Ta3Ru [#223] / OFR2 / cell volume V (Z = 2) 133.9 Å³
Ti6W5Ru [#71] / r²SCAN / cell volume V (Z = 2) 376.3 Å³
TaCo4Ga3 [I4/mmm] / PET-OMat-S (machine-learned potential) / cell volume V (16 atoms) 202.2 Å³
CoPd4Pt [C2/m] / r²SCAN / cell volume V (12 atoms) 174.6 Å³